hexagonal Bi5HfSr3 (P63/mcm) was studied in r2SCAN+rVV10, where its highest vibration at Γ, without the longitudinal shift equals 147 cm⁻¹.
Within LDA, 8H-silicon carbide (starting from the P63mc structure) is found to have a calculated band gap of 1.74 eV. Experiment gives it a band gap of 2.86 eV (8H, indirect, exciton gap).
hexagonal Pt2RhSr3 (P63/mcm) was studied in PBEsol, where its calculated band gap equals 0.00 eV.
Within LDA, LaSc3P4 (Pm-3m) is found to have a volume of 20.0 Å³ per atom.
Within EAM (force field), Ta2MoCo9 (R3m) (remark: without LO-TO splitting) is found to have a highest zone-center phonon of 296 cm⁻¹.
Within PBEsol, a nanosheet of CuGeO2 (at the lattice parameters of CuSnO2) (remark: doubtful) is found to have a density of states within about 0.2 eV of the Fermi level of 0.236 states/eV per atom.
monoclinic SnCo2Se3S (Cm) (element: Co) was studied in r2SCAN+U+V (U and V by linear response), where its largest moment of an atom by r2SCAN+U+V equals 2.57 μB.
Within r2SCAN+rVV10, tetragonal MnLaSbO (P4/nmm) is found to have a density of 6.47 g/cm³, an energy above competing phases of -110 meV/atom and a cohesive energy of 5.38 eV/atom.